Calculated properties

compound	symmetry	theory	result
Ta-W-Rh compound TaWRh6	#123	DFT (r2SCAN)	states at Fermi level with spin-orbit coupling 0.54 per eV per atom; cohesive energy with spin-orbit coupling 6.28 eV/atom
UZrPN2	#156	DFT (r2SCAN)	states at Fermi level with spin-orbit coupling 0.32 per eV per atom
PdGeBi	C2/m	r²SCAN+rVV10	states at Fermi level with spin-orbit coupling 0.39 per eV per atom
Ca3Ir3Si8 (calcium iridium silicide)	#216	DFT (r2SCAN)	states at Fermi level with spin-orbit coupling 0.36 per eV per atom; cohesive energy with spin-orbit coupling 5.08 eV/atom
La-Au-Al compound LaAuAl2	#63	DFT (r2SCAN)	states at Fermi level with spin-orbit coupling 0.22 per eV per atom
Sc-Au-In compound ScAu4In	#12	DFT (r2SCAN)	states at Fermi level with spin-orbit coupling 0.33 per eV per atom
GaMo3Te3	P63/m	r²SCAN+rVV10	states at Fermi level with spin-orbit coupling 0.07 per eV per atom
V-Ni-Ir compound VNiIr6	#69	DFT (r2SCAN)	states at Fermi level with spin-orbit coupling 0.93 per eV per atom; cohesive energy with spin-orbit coupling 6.14 eV/atom